Simulation summary

crystal, symmetry, method, result
WVN2, Pmm2, SevenNet-l3i5 (machine-learned potential), unit cell volume (Z = 1) 38.70 Å³
Y2IrSn, P21/m, r2SCAN, unit cell volume 199.8 Å³; number of formula units Z 2
CuHg(SeO3)2, P21/c, r2SCAN0, unit cell volume 583.2 Å³; number of formula units Z 4
ScBe2B, Cmcm, r2SCAN, unit cell volume 172.6 Å³; number of formula units Z 4
Nd2SiI2, R-3m, HSE06+D3, unit cell volume (hexagonal axes) 497.4 Å³; number of atoms in the cell 15
RaCaScBiO6, F-43m, PBEsol, unit cell volume 573.8 Å³; number of atoms in the cell 40
BaSr2V2O8, R-3m, r2SCAN+U, "unit cell volume (hexagonal axes, 39 atoms) 567.1 Å³; volume per atom 14.54 Å³"
BaCuTe2, P4/nmm, r2SCAN, unit cell volume 248.6 Å³; number of formula units Z 2